First-principles data

Ir4PtIn5 (P4/mmm) by r²SCAN => modulus of rigidity 66.1 GPa, E-modulus 178 GPa, Poisson's ratio 0.34, theoretical density 15.1 g/cc, bulk modulus 191 GPa, universal anisotropic index 0.38
MgMn2Pd9 (P4/mmm, tetragonal) by r²SCAN => modulus of rigidity 51.1 GPa, E-modulus 138 GPa, Poisson's ratio 0.35, theoretical density 10.1 g/cc, bulk modulus 154 GPa, universal anisotropic index 1.4
Sr2AgCu2V3O12 (C2/c, monoclinic) by r2SCAN+U => modulus of rigidity 32 GPa, E-modulus 84 GPa
Hf2ZrNiPt2Al3 (Amm2, orthorhombic) by r²SCAN => modulus of rigidity 82.5 GPa, E-modulus 212 GPa, Poisson's ratio 0.29, theoretical density 10.7 g/cc, bulk modulus 167 GPa, universal anisotropic index 0.57